Ca₂YAu (P4mm) / r²SCAN / Ca 3d projected DOS at the Fermi level (states/eV per Ca atom) 0.49 / Y 4d projected DOS at the Fermi level (states/eV per Y atom) 0.93 / Au 5d projected DOS at the Fermi level (states/eV per Au atom) 0.079
anti-PbCl2-type Rb₂Te / r2SCAN+rVV10 / averaged Rb self-IFC 25 N/m / averaged Te self-IFC 39 N/m
C₁₈H₁₄N₄ (P1̄) / r2SCAN+rVV10 / average net Bader charge per C atom 0.23 e / average net Bader charge per H atom 0.07 e / average net Bader charge per N atom -1.27 e
YGa₅Al (P4/mmm) / r²SCAN / interband part of Im ε(ω) at a photon energy of 0.5 eV 108 / interband part of Im ε(ω) at a photon energy of 0.75 eV 62 / interband part of Im ε(ω) at a photon energy of 1 eV 49 / interband part of Im ε(ω) at a photon energy of 1.25 eV 45 / interband part of Im ε(ω) at a photon energy of 1.5 eV 35 / interband part of Im ε(ω) at a photon energy of 2 eV 21
KSc₂F₇ (Cmmm), hydrogen at an interstitial site, growth conditions giving the lowest defect formation energy / r2SCAN with HSE06 band edges / formation energy ΔE_f with the Fermi level at the center of the bandgap 0.56 eV
silver tantalate/sodium antimonate heterojunction, strained to SrTiO₃ (001) / a dielectric-dependent hybrid + spin-orbit coupling (remark: this method failed a lab check: barrier for electrons) / ΔE_c (second layer relative to the first layer) -1.29 eV
Mg₄Au₂Zn (R3̄m) / r²SCAN / CIELAB lightness L* 90 / CIELAB red-green coordinate a* -4 / b* -4 / C*_ab 6
Mg₂HgTe₃ (Cc) / r2SCAN+rVV10 / incompressibility 40 GPa